First-principles data

r2SCAN predicts that a nanosheet of In2Po5 has a conduction band minimum below the vacuum level of 3.61 eV. HSE06 gives a spinel cadmium thioindate(100) slab (outermost layer a half-occupied layer of Cd, subsurface 2 S, from the bulk band edges) a conduction band minimum below the vacuum level of 4.54 eV. HSE06 gives an ordered W0.25Mo0.75SeS(0001) slab (P3m1) (outermost layer Se, subsurface Mo, Se, Se, Mo, Se, S and W, from the bulk band edges) a conduction band minimum below the vacuum level of 4.54 eV. HSE06 gives the (010) surface of Mg2ZnSeS2 (Cmc21) (ending in Mg2ZnSeS2 over Mg2ZnSeS2, from the bulk band edges) a conduction band minimum below the vacuum level of 3.08 eV. r2SCAN+rVV10 gives the (110) surface of Cs2TaCl6 (Fm-3m) (ending in 2 Cl over Cs2TaCl2, from the bulk band edges) a conduction band minimum below the vacuum level of 3.98 eV. PBEsol gives a ThSrCl6(10-10) slab (R-3) (d_slab = 7.8 Å) a conduction band minimum below the vacuum level of 3.71 eV. HSE06 predicts that a GaY5S9(11-1) slab (P-1) (outermost layer Y5S9, subsurface 2 Ga, from the bulk band edges) has a conduction band minimum below the vacuum level of 3.35 eV. r2SCAN+U gives a MnBa2TeO6(111) slab (Fm-3m) (outermost layer a half-occupied layer of Mn, subsurface BaO3, from the bulk band edges) a conduction band minimum below the vacuum level of 1.86 eV. r2SCAN+U predicts that a Mn2CaO4(010) slab (Pbcm) (outermost layer a half-occupied layer of O, subsurface O, from the bulk band edges) has a conduction band minimum below the vacuum level of 3.78 eV. HSEsol gives a Ga4SiO8(110) slab (C2/m) (d_slab = 8.5 Å) a conduction band minimum below the vacuum level of 4.64 eV. r2SCAN gives a Bi2AcLi3(11-20) slab (P-3m1) (d_slab = 9.5 Å) a conduction band minimum below the vacuum level of 2.81 eV. r2SCAN+rVV10 predicts that a Pb2SrTe3(11-20) slab (P-3m1) (d_slab = 4.6 Å) has a conduction band minimum below the vacuum level of 2.72 eV.